First-principles data

crystal	symmetry	functional	result
CaAcZn2	Fm-3m, No. 225	r²SCAN	energy above hull (E_hull) 0.0 meV per atom; E_coh 2.42 eV per atom; D(EF) 0.63 per eV per atom; band-structure Sommerfeld coefficient γ_band 5.96 mJ/(mol K²); mass per unit volume 6.03 g cm⁻³; spin-orbit-corrected formation energy per atom -0.282 eV per atom
Sr2ZnIn3	Cm	r²SCAN	energy above hull (E_hull) 4 meV per atom; E_coh 2.58 eV per atom; D(EF) 0.32 per eV per atom; band-structure Sommerfeld coefficient γ_band 4.50 mJ/(mol K²); mass per unit volume 5.76 g cm⁻³